First-principles data

crystal, symmetry, case, functional, remark, result
CaSeO3 (calcium selenite), P21/c, -, GW (G0W0 from r2SCAN), -, calculated least direct gap 7.36 eV; quasiparticle weight at valence top 0.79; quasiparticle weight at conduction bottom 0.83; calculated band gap with spin-orbit coupling 7.08 eV; calculated least direct gap with spin-orbit coupling 7.35 eV
tantalum telluride Ta3Te2, I4/mmm, -, vdW-DF3-opt2, -, volume 22.3 Å³ per atom
B82-AlZr2, -, magnesium dissolved at low concentration, r2SCAN, it replaces Zr, heat of solution at saturation 0.26 eV; change of volume -2.1 Å³ per solute atom
amorphous Fe0.55P0.24Co0.21, -, -, r2SCAN, a learned potential made the glass, harmonic heat capacity (100 K) 0.245 J/(g K); harmonic heat capacity (150 K) 0.340 J/(g K); harmonic heat capacity (200 K) 0.393 J/(g K); harmonic heat capacity (250 K) 0.424 J/(g K); harmonic heat capacity (300 K) 0.443 J/(g K); harmonic heat capacity (400 K) 0.463 J/(g K)
bismuth copper manganese oxide Bi2CuMnO6, C2/m, -, r2SCAN+U, -, mean Bader basin volume (Bi) 17.0 Å³; mean Bader basin volume (Cu) 10.1 Å³; mean Bader basin volume (Mn) 6.7 Å³; mean Bader basin volume (O) 11.8 Å³
Ga3O3N, Pm, -, r2SCAN, -, energy above hull 71 meV/atom; cohesive energy 4.72 eV/atom; density 5.01 g/cm³
Sc2SrSiO6, C2/c, -, r2SCAN, -, magnetic moment 0.00 μB per atom
CuAg2AsS4, I-4, -, HSE06+SOC, -, "undoped conductivity over relaxation time (a, 900 K) 0.0020 ×10¹⁸ per Ω m s; undoped conductivity over relaxation time (c, 900 K) 0.0019 ×10¹⁸ per Ω m s"
barium rhodium oxide Ba4RhO6, R-3c, -, r2SCAN, -, magnetic moment 0.00 μB per atom
neodymium sulfide Nd10S19, P42/n, -, r2SCAN, -, elastic constant (C16) -6.9 GPa
Pt12Al3Sb, P4/mmm, -, r2SCAN, -, resistivity times mean free path along worst axis 71.0 ×10⁻¹⁶ Ω m²
zinc hafnium oxide ZnHfO3, R3c, -, r2SCAN, without LO-TO splitting, highest zone-center phonon 758 cm⁻¹
intermetallic Li2LaRh, Cmcm, -, PBEsol+DMFT, -, largest lasting moment of a d shell in the paramagnet 0.030 μB; largest instantaneous moment of a d shell 1.110 μB; mass enhancement of the quasiparticles 1.019
Ru2VO5, Pm, -, r2SCAN+U, -, volume 10.5 Å³ per atom
hafnium carbide Hf2C, P-3m1, -, optB88-vdW, -, density of states within about 0.2 eV of the Fermi level 0.646 states/eV per atom; mean Fermi velocity 3.451 10⁵ m/s
thallium phosphide Tl3P11, Pbcn, -, r2SCAN, -, density 4.12 g/cm³; energy above competing phases 43 meV/atom; cohesive energy 3.13 eV/atom
"amorphous S-Ge-Se (30 at.% Ge and 20 at.% Se, balance S)", -, -, r2SCAN+rVV10, a learned potential made the glass, density 3.11 g/cm³
thallium gallium fluoride TlGaF6, R-3, -, PBEsol, -, calculated smallest direct gap 2.950 eV
FeH10P4O16, P-1, -, r2SCAN+U+rVV10, -, site moments (Fe) 3.48 μB
NiGeSbO6, P-31c, -, r2SCAN+U, without LO-TO splitting, highest zone-center phonon 727 cm⁻¹
cadmium indium bromide CdIn2Br4, Pbam, -, r2SCAN+SOC, -, valence spin splitting 0.00 meV; valence spin splitting coefficient α 0.00 eV Å; conduction spin splitting 0.00 meV; conduction spin splitting coefficient α 0.00 eV Å
(001) Cu2AgPS4 surface, I-42m, "top layer half a plane of Cu, then 2 S, from the bulk band edges", r2SCAN, -, surface electron affinity 3.43 eV
intermetallic BaSn2, P-3m1, -, HSE06+D3, -, formation energy -0.74 eV per atom
trigonal SiO2(01-11) with a tetragonal MgF2(100) overlayer, -, -, r2SCAN+rVV10, -, shortest distance across 1.62 Å
Y6RuAg5, Cmmm, -, r2SCAN, -, interband ε2 (3 eV) 6.4; interband ε2 (5 eV) 6.7
intermetallic Co2Fe, C2/c, -1.2% [010] uniaxial strain, PBEsol, -, volume 10.7 Å³ per atom
Mg4Au2Sn, R-3m, "Pb substituting for Sn, 1 in 4", r2SCAN, -, lattice constant a 4.642 Å; lattice constant c 23.65 Å; mean distance from the doped site to its 14 nearest neighbours 3.201 Å; change in volume per atom 0.782 %
intermetallic TiVW14, Cmmm, -, r2SCAN, -, mean Bader charge (Ti) 1.26 e; mean Bader charge (V) 0.84 e; mean Bader charge (W) -0.15 e
Cd3STe2, Imm2, -1% biaxial strain in the (001) plane, LDA, -, "hole mass (harmonic mean over directions) 0.130 m_e; energy relative to the unstrained cell 0.907 meV/atom; mean in-plane stress, positive in tension -0.473 GPa"
CF/PdSe2 van der Waals heterostructure, -, -, r2SCAN+rVV10 with HSE06 band edges, -, electron barrier from the lower sheet into the upper -0.341 eV
barium magnesium bismuth fluoride BaMgBiF, P4/nmm, O-for-Bi substitution, r2SCAN+rVV10 with HSE06 band edges, -, unpaired electrons (charge +1) 0.00; unpaired electrons (charge 0) 1
intermetallic Be5Co, F-43m, -, PBEsol, -, "density of states within about 0.2 eV of the Fermi level 0.456 states/eV per atom; Drude plasma energy (mean over directions) 4.933 eV; resistivity times mean free path, ρλ (mean over directions) 8.537 10⁻¹⁶ Ω m²"